First-principles data

Calculations on monoclinic LaSc3(BO3)4 in C2/c, No. 15 (at 300 K) with r2SCAN yield a lattice thermal conductivity of 3.0 W/(m K), an isotopically pure lattice thermal conductivity of 3.1 W/(m K), a lattice thermal conductivity in 100 nm grains of 2.7 W/(m K), a lattice thermal diffusivity of 1.3 mm²/s, an isochoric heat capacity of 2.38 MJ/(m³ K) and a heat capacity weighted anharmonic linewidth percent of frequency of 2.0. Experiment gives LaSc3(BO3)4 (C2/c) a thermal conductivity of 3.2 W/(m K) (monoclinic, single crystal, 300 K, undoped).
Calculations on P on S's site in ZrS3 in P21/m (site 2e at 0.03 0.25 0.83) with DD-RSH-CAM yield a transition level above valence band (+3/+2) of 0.53 eV, a transition level below conduction band (+3/+2) of 1.70 eV, a transition level above valence band (+2/+1) of 0.65 eV, a transition level below conduction band (+2/+1) of 1.58 eV, a transition level above valence band (+1/0) of 1.34 eV and a transition level below conduction band (+1/0) of 0.90 eV.
With r2SCAN, we obtain for hexagonal LaZn5 in P6/mmm, No. 191 a rms displacement along one axis at 298 K (La) of 0.089 Å and a rms displacement along one axis at 298 K (Zn) of 0.102 Å.
Calculations on monoclinic Ni5Pt2Cu2 in C2/m, No. 12 with r2SCAN yield a states at the Fermi level of 0.94 per eV per atom.